Computed values

Bi(0001) on WO3(−101) (monoclinic tungsten trioxide structure) by r2SCAN+rVV10 (remark: this method failed a lab check: a work of adhesion's change between two substrates) => work of separation 0.41 J/m², work of adhesion (at most twice the metal's surface energy) 0.41 J/m²